Computed values

compound, symmetry, method, result
orthorhombic Rb7H5S, Cmcm, r²SCAN+rVV10, closest Rb–H contact distance 2.81 Å; closest Rb–S contact distance 3.16 Å
orthorhombic MgLaTlTe3, Cmcm, r²SCAN+rVV10, closest Mg–Te contact distance 2.76 Å; closest La–Te contact distance 3.22 Å; closest Tl–Te contact distance 3.54 Å
BaSrIn4, P-6m2, r2SCAN, In–In nearest-neighbor distance 3.05 Å; closest Sr–In contact distance 3.37 Å; closest Ba–In contact distance 3.45 Å
cubic TiCu3Te4, P-43m, r²SCAN+rVV10, closest Cu–Te contact distance 2.57 Å; closest Ti–Te contact distance 2.64 Å
rhombohedral Sn8Te4Se3S, R-3m, r²SCAN+rVV10, closest Sn–S contact distance 2.95 Å; closest Sn–Se contact distance 3.00 Å; closest Sn–Te contact distance 3.13 Å
trigonal PuBaLiBr6, P-31c, r²SCAN+U, closest Li–Br contact distance 2.78 Å; closest Pu–Br contact distance 2.89 Å; closest Ba–Br contact distance 3.24 Å
orthorhombic IrCoFeNb, Pmmm, r2SCAN, closest Fe–Ir contact distance 2.64 Å; closest Nb–Co contact distance 2.64 Å
monoclinic KP2Po, P21/m, r²SCAN+rVV10, P–P nearest-neighbor distance 2.22 Å; closest P–Po contact distance 2.61 Å; closest K–P contact distance 3.38 Å
tetragonal IrCoHf2, P4/mmm, r2SCAN, closest Hf–Co contact distance 2.80 Å; closest Hf–Ir contact distance 2.80 Å
monoclinic Pr3Si2O7Cl3, P21, r2SCAN, closest Si–O contact distance 1.60 Å; closest Pr–O contact distance 2.34 Å; closest Pr–Cl contact distance 2.85 Å
Zr4O5N2, I4cm, r2SCAN, closest Zr–N contact distance 2.12 Å; closest Zr–O contact distance 2.14 Å
cubic MnBaCs2Br6, Fm-3m, r²SCAN+U+rVV10, closest Mn–Br contact distance 2.67 Å; closest Ba–Br contact distance 3.09 Å; closest Cs–Br contact distance 4.08 Å
trigonal PuCaRbCl6, P-31c, r²SCAN+rVV10, closest Ca–Cl contact distance 2.73 Å; closest Pu–Cl contact distance 2.73 Å; closest Rb–Cl contact distance 3.24 Å
La2SnI2, P-3m1, r²SCAN+rVV10, closest La–Sn contact distance 3.22 Å; closest La–I contact distance 3.31 Å
cubic ZnBa, Pm-3m, r2SCAN, closest Ba–Zn contact distance 3.53 Å
orthorhombic Ba6As3O, Cmc21, r²SCAN+rVV10, closest Ba–O contact distance 2.47 Å; closest Ba–As contact distance 3.25 Å
tetragonal Ga2Pt9V, P4/mmm, r2SCAN, Pt–Pt nearest-neighbor distance 2.73 Å; closest V–Pt contact distance 2.73 Å; closest Pt–Ga contact distance 2.74 Å
tetragonal Ga5RuU, P4/mmm, r2SCAN, closest Ru–Ga contact distance 2.53 Å; Ga–Ga nearest-neighbor distance 2.66 Å; closest U–Ga contact distance 2.99 Å
Mn2C, P-31m, r2SCAN, closest Mn–C contact distance 1.98 Å
Sr4Ca4Mn7FeO24, Cm, r²SCAN+U, closest Mn–O contact distance 1.87 Å; closest Fe–O contact distance 1.88 Å; closest Ca–O contact distance 2.37 Å; closest Sr–O contact distance 2.45 Å
Rh3AgIn4, R-3m, r2SCAN, closest Rh–In contact distance 2.76 Å; closest Ag–In contact distance 2.83 Å
Sr4Zr3O10, I4/mmm, r2SCAN, closest Zr–O contact distance 2.07 Å; closest Sr–O contact distance 2.40 Å
monoclinic Ag5LaBa2O6, C2/m, r2SCAN, closest Ag–O contact distance 2.03 Å; closest La–O contact distance 2.41 Å; closest Ba–O contact distance 2.69 Å
orthorhombic CdSrBaAsP, Cmc21, r²SCAN+rVV10, closest Cd–As contact distance 2.71 Å; closest Cd–P contact distance 2.75 Å; closest Sr–As contact distance 3.05 Å; closest Ba–As contact distance 3.25 Å
hexagonal In2NiY6, P-62m, r2SCAN, closest Y–Ni contact distance 2.80 Å; closest Y–In contact distance 3.26 Å
tetragonal Hg2Cs3F7, I4/mmm, r2SCAN, closest Hg–F contact distance 2.25 Å; closest Cs–F contact distance 2.94 Å
rhombohedral AuAg2Pt, R-3m, r2SCAN, Ag–Ag nearest-neighbor distance 2.84 Å; Au–Au nearest-neighbor distance 2.84 Å; Pt–Pt nearest-neighbor distance 2.84 Å
Zr3Zn5, Cmcm, r2SCAN, Zn–Zn nearest-neighbor distance 2.54 Å; closest Zr–Zn contact distance 2.71 Å
trigonal GaTbTeO6, P312, r2SCAN, closest Te–O contact distance 1.93 Å; closest Ga–O contact distance 1.98 Å; closest Tb–O contact distance 2.31 Å
orthorhombic PdNa2Br5, Cmcm, r²SCAN+rVV10, closest Pd–Br contact distance 2.45 Å; closest Na–Br contact distance 2.81 Å
orthorhombic Pd3Cs2Se4, Fmmm, r²SCAN+rVV10, closest Pd–Se contact distance 2.47 Å; closest Cs–Se contact distance 3.73 Å
C13H7CdNO5, P-1, r²SCAN+rVV10, closest H–C contact distance 1.08 Å; closest C–O contact distance 1.25 Å; C–C nearest-neighbor distance 1.36 Å; closest N–C contact distance 1.36 Å; closest Cd–O contact distance 2.19 Å